Computed values

CuFeScO4 (space group P2/m)
functional: r2SCAN+U
net magnetic moment: 0.0 μB/atom

Ge3Si6C (space group Imm2), neutral C_Ge (site 2 of 3), supercell size: 50 atoms
functional: DFT (PBEsol)
density of states within about 0.4 eV of the Fermi level: 0.088 states/eV per atom

PdSrGeO5 (space group C2/c)
functional: DFT (r2SCAN)
mean Bader charge (Sr): 1.66 e
mean Bader charge (Pd): 1.56 e
mean Bader charge (Ge): 2.42 e
mean Bader charge (O): -1.13 e

Zr2TiPt4Sb4 (space group I-42m)
functional: DFT (r2SCAN)
refractive indices for light polarised (across c): 4.106
refractive indices for light polarised (along c): 4.022

Be2SiO4 (space group R-3)
functional: PET-MAD (a learned potential that was trained on r2SCAN), at its own relaxed structure and not DFT's
formation energy: -3.0 eV/atom
experiment: formation enthalpy = -2159 kJ/mol (298 K)

TmVO3 (space group Pnma), at 300 K
functional: r2SCAN+U
lattice thermal conductivity (a): 6.7 W/(m K)
lattice thermal conductivity (b): 5.6 W/(m K)
lattice thermal conductivity (c): 6.0 W/(m K)

Sn3AsSe2 (space group I4/mmm)
functional: r2SCAN+rVV10
permittivity at 633 nm (ε1): 3.1
permittivity at 633 nm (ε2): 45

Cr2MnGeN (space group I4/mcm)
functional: DFT (r2SCAN)
mean Bader basin volume (Cr): 10.5 Å³
mean Bader basin volume (Mn): 10.8 Å³
mean Bader basin volume (Ge): 18.5 Å³
mean Bader basin volume (N): 9.7 Å³

Co4LaB (space group P6/mmm), Ni_Co (6-fold site), 12.5% Ni-doped
functional: DFT (PBEsol)
density of states within about 0.4 eV of the Fermi level: 1.185 states/eV per atom
spin polarisation near the Fermi level: -47.83 %
net spin moment of the cell: 5.295 μB
largest spin moment on one atom: 1.613 μB

Au2Sc7Se2 (space group Imm2)
functional: DFT (r2SCAN)
nearest neighbours (Sc–Au): 2.70 Å
nearest neighbours (Sc–Se): 2.77 Å

cubic Mn-I boracite (Mn3B7O13I)
functional: r2SCAN+U
bulk over shear modulus: 1.78
longitudinal sound speed: 8.25 km/s
transverse sound speed: 4.68 km/s
mean sound speed: 5.20 km/s
Debye temperature: 725 K
minimum lattice thermal conductivity: 2.1 W/(m K)

BaSrCo2O6 (space group P-6m2)
functional: DFT (r2SCAN)
bulk modulus: 103 GPa

Ti3TaMn8 (space group P3m1)
functional: DFT (r2SCAN)
states at the Fermi level: 0.47 per eV per atom

InPt4Ho (space group F-43m)
functional: DFT (r2SCAN)
nearest neighbours (Pt–Pt): 2.67 Å
nearest neighbours (Ho–Pt): 3.14 Å
nearest neighbours (Pt–In): 3.14 Å

Pt6Mg8Sb (space group R-3)
functional: DFT (r2SCAN)
plasma frequency: 4.11 eV
rms Fermi velocity: 5.52 ×10⁵ m/s
resistivity times mean free path: 17.1 ×10⁻¹⁶ Ω m²
lowest plasma frequency: 3.42 eV
highest plasma frequency: 4.42 eV
resistivity times mean free path along best axis: 15.0 ×10⁻¹⁶ Ω m²

Ga2Pd9Sr (space group I41/amd)
functional: DFT (r2SCAN)
reflectance (450 nm): 52 %
reflectance (550 nm): 55 %
reflectance (633 nm): 56 %
reflectance (650 nm): 56 %